Calculated properties

3R-CuScO₂, F_O, in the growth that favours it most; r2SCAN with HSE06 band edges; formation energy at the VBM for charge state +1: 0.28 eV; formation energy at the VBM for charge state 0: 2.92 eV; formation energy at the VBM for charge state -1: 5.58 eV